Simulation summary

| formula | symmetry | functional | result |
|---|---|---|---|
| Sr2SnZrO6 | #25 | DFT-PBE | unit cell volume 143.2 Å³; number of formula units Z 1 |
| Sr2Ti2Bi2OF2 | #139 | SevenNet-0 (machine-learned potential) | unit-cell volume (Z = 2) 374.1 Å³ |
| MgBe2O3 | #160 | DFT-HSE06 | cell volume V (hexagonal axes) 143.6 Å³; number of atoms in the cell 18 |
| BaPt | P63/mmc | DFT-r2SCAN | cell volume V (Z = 2) 122.0 Å³; volume per atom 30.49 Å³ |
| K2PdSi5S12 | #12 | DFT-r2SCAN | unit cell volume 2243 Å³; number of atoms in the cell 80 |
| Mg5ZnGa6 | #71 | DFT-r2SCAN | volume of the unit cell (24 atoms) 431.0 Å³; volume per atom 17.96 Å³ |
| TaWB2 | #62 | DFT-PBE | conventional cell volume (Z = 4) 174.2 Å³; volume per atom 10.89 Å³ |
| ScInN2 | P4/mmm | DFT-PBE | cell volume (4 atoms) 49.36 Å³; volume per atom 12.34 Å³ |